crystal & space group & theory & remark & result \\
\hline
Li12DyFe & Fm-3c & GGA-PBE & - & cell volume V 2169 Å³; number of formula units Z 8 \\
Be2SbI & P3m1 & PET-OMat-S+D3(BJ) (machine-learned potential) & - & cell volume V (Z = 1) 95.69 Å³ \\
alpha-PbO & P4/nmm & vdW-DF-C09 & - & cell volume 78.71 Å³; number of atoms in the cell 4 \\
Ba5P2O2 & Ima2 & r2SCAN meta-GGA & - & cell volume (36 atoms) 1123 Å³; volume per atom 31.20 Å³ \\
K2AgVS4 & Fddd & PET-MAD-S 1.6 (machine-learned potential) & - & cell volume (64 atoms) 1671 Å³ \\
2H-silver & - & PET-MAD-S 1.6 (machine-learned potential) & - & conventional cell volume (2 atoms) 34.94 Å³ \\
Rb4OBr2 & I4/mmm & DFT-LDA & - & cell volume (14 atoms) 464.6 Å³; volume per atom 33.19 Å³ \\
K3Ba4Mn12Ga4As16 & P-3m1 & r2SCAN meta-GGA & - & unit cell volume (39 atoms) 970.7 Å³ \\
La4Al4SeS & C2/m & HISS+SOC & - & unit-cell volume 522.1 Å³; number of formula units Z 2 \\
potassium tantalate & Pm-3m & GGA-PBEsol & - & unit-cell volume 63.53 Å³; number of atoms in the cell 5 \\
Sc2Zn3Si & Fmmm & HISS & - & unit-cell volume 811.5 Å³; number of formula units Z 8; volume per atom 16.91 Å³ \\
InAl3N2P2 & P3m1 & HSE06 hybrid DFT & - & volume of the conventional unit cell (8 atoms) 128.5 Å³ \\
HoPt3 & Pm-3m & r2SCAN meta-GGA & - & unit cell volume 67.84 Å³; number of atoms in the cell 4; volume per atom 16.96 Å³ \\
ReNi4 & I4/m & rMS-RPBEl & - & unit cell volume (10 atoms) 111.5 Å³ \\
ordered Ta0.5Nb0.5P & C2 & GGA-PBEsol & - & unit cell volume (24 atoms) 372.0 Å³ \\
V2S5 & C2/c & r2SCAN meta-GGA & - & unit cell volume (Z = 4) 514.7 Å³ \\
Ti2NbZn & P4/mmm & r2SCAN meta-GGA & - & volume of the unit cell 67.16 Å³; number of formula units Z 1 \\
Al2GaP3 & Imm2 & GGA-PBE & - & volume of the conventional unit cell 252.7 Å³; number of formula units Z 2 \\
Ge5Te6 & R-3m & r2SCAN meta-GGA & - & conventional cell volume (hexagonal axes, Z = 3) 917.4 Å³ \\
Ba2HfO4 & I4/mmm & r2SCAN meta-GGA & - & volume of the conventional unit cell (14 atoms) 234.1 Å³ \\
beta-NiUO4 & - & r2SCAN+U & - & cell volume V 290.2 Å³; number of atoms in the cell 24 \\
FeO & Fm-3m & r2SCAN meta-GGA & - & conventional cell volume 76.56 Å³; number of atoms in the cell 8 \\
MnFe3CoNi & P4mm & GGA-PBEsol & doubtful & unit cell volume (Z = 1) 63.00 Å³ \\
Mn6Mo2W & Fmmm & r2SCAN meta-GGA & doubtful & cell volume (Z = 4) 516.9 Å³ \\